Computed values

## PdSi(101) with a NbP(001) overlayer
r2SCAN+rVV10 results
shortest interatomic distance across the interface: 2.45 Å

## Ca3Ti2O7(100) with a PtSn2(111) overlayer
r2SCAN+rVV10 results
shortest interatomic distance across the interface: 2.21 Å
interface dipole potential step ΔV: 2.44 eV

## BiOF(001) with an YB2(11-20) overlayer
r2SCAN+rVV10 results
shortest interatomic distance across the interface: 2.19 Å

## BaI2(100) with a Fe4N(100) overlayer
r2SCAN+rVV10 results
shortest interatomic distance across the interface: 2.69 Å
interface dipole potential step ΔV: 0.28 eV

## Fm-3m CaO(100) on P-43m Cu3TaS4(100)
r2SCAN+rVV10 results
shortest interatomic distance across the interface: 1.84 Å

## MgB7(011) with a trigonal SiO2(10-10) overlayer
r2SCAN+rVV10 results
shortest interatomic distance across the interface: 1.45 Å

## P-43m Cu3NbS4(110) on P21/m PbTi3O7(100)
r2SCAN+rVV10 results
shortest interatomic distance across the interface: 1.82 Å

## LuNbO4(22-1) with a CoSi2(111) overlayer
r2SCAN+rVV10 results
shortest interatomic distance across the interface: 1.69 Å
interface dipole potential step ΔV: 1.03 eV